compound, space group, method, remark, result
HfCoMnSi2, I-4m2, DFT (r2SCAN), -, cell volume (Z = 2) 135.1 Å³
AuTeBr7, P-1, r2SCAN+rVV10, -, volume of the unit cell 590.8 Å³; number of atoms in the cell 18
Heusler FeCo2Si, -, B3LYP, -, unit cell volume (16 atoms) 182.9 Å³
Cu3InO2, Pmma, revPBE, -, unit cell volume (12 atoms) 198.3 Å³; volume per atom 16.52 Å³
WGaLaO6, P312, DFT-PBEsol, -, volume of the conventional unit cell 118.4 Å³; number of formula units Z 1
ZrMgAc2O6, P2_1/c, DFT-PBEsol, -, unit cell volume 271.6 Å³; number of atoms in the cell 20
SrSnC, P63/mmc, DFT (r2SCAN), -, unit cell volume 327.2 Å³; number of atoms in the cell 12; volume per atom 27.27 Å³
Mo7WN12, P1, DFT (r2SCAN), -, unit cell volume 199.8 Å³; number of formula units Z 1; volume per atom 9.990 Å³
Cs2SF2Br4, I4/mmm, DFT (r2SCAN), -, volume of the unit cell 582.0 Å³; number of formula units Z 2
TiW2SiC4, P3m1, hybrid DFT (HSE06), -, unit cell volume 96.82 Å³; number of formula units Z 1
PtSrGe3, I4mm, r2SCAN-L, -, volume of the unit cell (Z = 2) 210.0 Å³; volume per atom 21.00 Å³
MoNbSi2, Imm2, hybrid DFT (HSE06), -, cell volume (Z = 2) 125.9 Å³
RuTiSi, P-62m, DFT (r2SCAN), -, volume of the conventional unit cell (9 atoms) 127.5 Å³
Pd2OCl2, I4_1/amd, DFT (r2SCAN), -, unit-cell volume 400.6 Å³; number of atoms in the cell 20
zinc blende MgSe, F-43m, PET-OMAD-S (machine-learned potential), -, cell volume V 209.2 Å³; number of atoms in the cell 8
Sn6YSr, P4/mmm, DFT (r2SCAN), -, volume of the unit cell (Z = 1) 216.3 Å³
Ba2Sb2O5, P21/c, r2SCAN+rVV10, -, cell volume (Z = 2) 315.7 Å³
NaCe2P3O12, Cc, DFT (r2SCAN), -, volume of the unit cell (Z = 4) 913.0 Å³
Hg6Se3TeS2, P2, PET-OMat-S (machine-learned potential), -, conventional cell volume (12 atoms) 343.2 Å³
Lu3H3I2ClBr3, Cm, PET-OMat-S+D3(BJ) (machine-learned potential), -, unit cell volume (24 atoms) 523.3 Å³
CuAuSb, F-43m, PET-OMat-S (machine-learned potential), -, cell volume 252.7 Å³; number of atoms in the cell 12
GaCoLaN, P4/nmm, DFT (r2SCAN), -, volume of the unit cell 129.4 Å³; number of atoms in the cell 8
ScLaP, I4/mmm, r2SCAN-L, doubtful: the cell isn't fully relaxed, volume of the conventional unit cell (Z = 4) 281.6 Å³
AuAgTe, Cmcm, PET-OMat-S (machine-learned potential), doubtful: it relaxed to a cell whose proportions differ from the given one's by over 8%, conventional cell volume (12 atoms) 336.8 Å³
C34H42N6NiS4, P-1, rVV10, doubtful: the cell isn't fully relaxed, unit cell volume 868.0 Å³; number of formula units Z 1
Mn5Ti3, Im-3m, DFT-PBEsol, -, conventional cell volume (16 atoms) 191.6 Å³; volume per atom 11.97 Å³
ScCo2Be, Fm-3m, DFT (r2SCAN), -, volume of the conventional unit cell (16 atoms) 187.2 Å³
AlCr6Si, Pm-3, DFT-PBE, -, unit cell volume (8 atoms) 94.24 Å³
Pt2Se3S, P-3m1, r2SCAN+D3(BJ), -, unit-cell volume (12 atoms) 245.9 Å³
CuLiO, I4/mmm, PBEsol+D3(BJ), -, cell volume (Z = 8) 259.5 Å³; volume per atom 10.81 Å³
CrPb31Se32, Fmm2, r2SCAN+rVV10, -, conventional cell volume (256 atoms) 7340 Å³
ZnCdO2, Pm, DFT-PBE, -, unit cell volume 143.9 Å³; number of formula units Z 3